Calculated properties

tungsten trisulfide (Pbcn), P = 1 GPa by TM → m_h* (harmonic average over directions) 2.094 m_e
BaSr2Zn3O6 (C2) by HISS → m_h* (harmonic average over directions) 1.934 m_e, G_H 37.38 GPa, E_Hill 100.0 GPa, highest Gamma-point phonon wavenumber of the calculated cell 667.9 cm-1, energy of mixing ΔE_mix (reference states: BaZnO2 and SrZnO2, both in space group P3121) 1.685 meV/atom, isotropic Poisson ratio (VRH) 0.338
Cu2ZnCl4 (P-42m) by OFR2 → m_h* (harmonic average over directions) 1.788 m_e
Sr2OTe (P4/nmm) by MGGAC → m_h* (harmonic average over directions) 0.824 m_e, median optical excitation energy 6.693 eV
C4H12Cl2CoN20 (P4nc), P = 8 GPa by HSE06 → m_h* (harmonic average over directions) 1.028 m_e, maximum site-projected spin moment 0.888 μ_B
C7H4Br2O (P2_1/m), -1.5% (010) biaxial strain by r2SCAN+D3(BJ) → m_h* (harmonic average over directions) 1.228 m_e, strain energy E_s 0.641 meV/atom, average in-plane normal stress (+ tensile, − compressive) -0.558 GPa
AsCl5 (P63/mmc), on the lattice of SbCl5 by rev-vdW-DF2 (remark: doubtful) → m_h* (harmonic average over directions) 4.436 m_e
zinc oxide (P3m1), [11-20] axis strained uniaxially by -1.2% by PBEsol → m_h* (harmonic average over directions) 0.391 m_e, median optical excitation energy 5.741 eV, strain energy E_s 0.664 meV/atom, stress along the uniaxial loading direction (positive for tension) -1.388 GPa [measured: unstrained ZnO (wurtzite, P63mc): hole mass = 0.59 m_e (single value)]
Ag3AuSe2 (R32) by PBEsol → m_h* (harmonic average over directions) 0.700 m_e, elastic stiffness c11 85.42 GPa, elastic stiffness c12 69.68 GPa, elastic stiffness c13 27.46 GPa, elastic stiffness c33 75.61 GPa
C6HCl2N3O6 (C2), at 1.5 GPa by HSE06+D3 (remark: doubtful) → m_h* (harmonic average over directions) 5.853 m_e
PdTe2Br6 (P-1), P = 8 GPa by r2SCAN+D3(BJ) → m_h* (harmonic average over directions) 0.640 m_e
CsNa2AsSe4 (I-42m) by SCAN+rVV10 → m_h* (harmonic average over directions) 1.737 m_e
Pb2P2Te5 (P-3m1) by r2SCAN+rVV10 → m_h* (harmonic average over directions) 0.150 m_e
AgBeAs (P6_3/mmc) by r²SCAN → m_h* (harmonic average over directions) 0.360 m_e
MgCdZn2O4 (R3m), biaxially strained by +3% in the (11-20) plane, cell otherwise fixed by r²SCAN → m_h* (harmonic average over directions) 0.704 m_e, strain energy E_s 20.28 meV/atom, average in-plane normal stress (+ tensile, − compressive) 8.049 GPa
RbVN2 (Fd-3m) by LDA (remark: doubtful) → m_h* (harmonic average over directions) 0.255 m_e
GeSi6C7 (R3m) by GFN1-xTB (tight binding) → m_h* (harmonic average over directions) 0.923 m_e
CaTl2Se2O8 (R-3m), on the lattice of SrTl2Se2O8 by SOGGA → m_h* (harmonic average over directions) 1.810 m_e
C6H8B2O4 (P-1), biaxially strained by +2.4% in the (010) plane, cell otherwise fixed by r2SCAN+D3(BJ) (remark: doubtful) → m_h* (harmonic average over directions) 1.659 m_e
CuIrS2 (P2_1/m) by r²SCAN (remark: doubtful) → m_h* (harmonic average over directions) 0.726 m_e
Pb2CdS2Se (P3m1) by r²SCAN → m_h* (harmonic average over directions) 0.430 m_e
B2SbAs (Cm), [100] axis strained uniaxially by +2% by r2SCAN-L → m_h* (harmonic average over directions) 0.288 m_e, strain energy E_s 4.538 meV/atom, stress along the uniaxial loading direction (positive for tension) 4.630 GPa
In2VAsO8 (I-4) by PBEsol (remark: doubtful) → m_h* (harmonic average over directions) 1.886 m_e
C4H10N4O2 (P-1), P = 4 GPa by rVV10 (remark: doubtful: the cell isn't fully relaxed) → m_h* (harmonic average over directions) 5.739 m_e